Crystal, Space group, Method, States at Fermi level with spin-orbit coupling [per eV per atom]
HgSn2As2, R-3m, r²SCAN+rVV10, 0.29
Eu2RhSbO7, Imma, DFT (r2SCAN), 0.61
Mg3Au2Pb, P4/mmm, DFT (r2SCAN), 0.34
BaTa4O6, P4/mmm, DFT (r2SCAN), 0.16